Simulation summary

formula, symmetry, case, method, remark, result
RhTiTe4, C2/m, -, r2SCAN+rVV10, -, average interband contribution to Im(ε) in the 800–2500 nm range 13
Ta3SBr7, Cm, -, r2SCAN and r2SCAN+rVV10, signs depend on the cell's orientation, ionic contribution to the clamped EO tensor element r33 -0.12 pm/V; ionic contribution to the clamped EO tensor element r51 1.07 pm/V; ionic contribution to the clamped EO tensor element r13 0.84 pm/V; ionic contribution to the clamped EO tensor element r31 0.55 pm/V; ionic contribution to the clamped EO tensor element r11 0.43 pm/V; ionic contribution to the clamped EO tensor element r42 1.29 pm/V
CuAgGeS2Te, Cm, +1.5% biaxial strain in the (010) plane, HSE06, -, calculated direct band gap 1.160 eV
CoNi5Si3, I-4m2, -, PET-OMat-S (machine-learned potential), -, lowest ω_opt(Γ) (< 0 if imaginary) 124.8 cm-1
MnCr2Se4, C2/m, -, r2SCAN, -, mass-specific isochoric heat capacity at 298 K 0.346 J g⁻¹ K⁻¹
DyCu4Al8, I4/mmm, -, r2SCAN, -, average volume per atom 14.9 Å³ per atom
Sc4Ru3Ir, I4/mmm, -, r2SCAN, -, ΔE_f -0.73 eV atom⁻¹
Ra4Sn, P4/nbm, -, r2SCAN, -, mass density 5.41 g/cc; cohesive energy 2.07 eV atom⁻¹